## orthorhombic NbCoPd (space group Imm2, orthorhombic)
r2SCAN+rVV10 results
density of electronic states g(E) within roughly 0.2 eV on either side of the Fermi level: 0.621 states/eV per atom
mean Fermi velocity ⟨vF⟩: 3.093 10⁵ m/s

## orthorhombic ZnGa3Y4 (space group Imm2, orthorhombic)
DFT-LDA results
density of electronic states g(E) within roughly 0.2 eV on either side of the Fermi level: 0.786 states/eV per atom

## trigonal Mg2ScAs2 (space group P-3m1, trigonal)
SG4 results
density of electronic states g(E) within roughly 0.2 eV on either side of the Fermi level: 0.434 states/eV per atom

## Au (space group Fm-3m), +1.5% biaxial strain in the (111) plane
DFT-LDA results
density of electronic states g(E) within roughly 0.2 eV on either side of the Fermi level: 0.281 states/eV per atom
mean Fermi velocity ⟨vF⟩: 13.46 10⁵ m/s
mean in-plane stress σ∥ (positive = tensile): 2.476 GPa